cryolite-type Na3ScCl6
functional: r2SCAN+rVV10
volume of the conventional unit cell: 457.2 Å³
number of formula units Z: 2

cubic Mg3GaP (Pm-3m)
functional: RPBE
volume of the conventional unit cell (Z = 1): 120.1 Å³

Hf4ZrC5 (C2/m)
functional: GGA-PBEsol
volume of the conventional unit cell (20 atoms): 246.4 Å³
volume per atom: 12.32 Å³

monoclinic Ir2Al9 (P2_1/c)
functional: GGA-PBE
volume of the conventional unit cell (22 atoms): 361.5 Å³

rhombohedral Ba2SrCaBi2Br2 (R3m)
functional: GGA-PBEsol
volume of the conventional unit cell (hexagonal axes): 946.5 Å³
number of formula units Z: 3

trigonal Pd2CuAl3 (P-3m1)
functional: EAM (force field)
volume of the conventional unit cell (6 atoms): 92.96 Å³
volume per atom: 15.49 Å³

Ba6Tm2S9 (P-31c)
functional: r²SCAN
volume of the conventional unit cell (34 atoms): 982.9 Å³

tetragonal Na2InGaS4 (I-4)
functional: DFT-LDA
volume of the conventional unit cell: 372.6 Å³
number of atoms in the cell: 16

monoclinic HfZr3Pt4Al2Bi2 (C2)
functional: PET-MAD-S 1.6 (machine-learned potential)
volume of the conventional unit cell: 513.5 Å³
number of atoms in the cell: 24
volume per atom: 21.40 Å³

hexagonal YAuSn (P6_3mc)
functional: r2SCAN+rVV10
volume of the conventional unit cell (Z = 2): 139.1 Å³

WO3(N2O4) (P-4)
functional: r2SCAN+rVV10
volume of the conventional unit cell (80 atoms): 1076 Å³
volume per atom: 13.45 Å³

rhombohedral Co2NiSi2 (R3m)
functional: PET-OMat-S (machine-learned potential)
volume of the conventional unit cell (hexagonal axes, 15 atoms): 163.5 Å³

monoclinic AcAg2BSe2S2 (C2)
functional: HSE
volume of the conventional unit cell: 345.5 Å³
number of atoms in the cell: 16

monoclinic ZnNi2GeO5 (C2)
functional: r2SCAN+U
volume of the conventional unit cell (Z = 16): 1430 Å³

Hf4Au4In3Ga (P-43m)
functional: MACE-MPA-0 (machine-learned potential)
volume of the conventional unit cell (12 atoms): 267.2 Å³

hexagonal LaPd6Ga4 (P-6m2)
functional: r²SCAN
volume of the conventional unit cell: 183.5 Å³
number of atoms in the cell: 11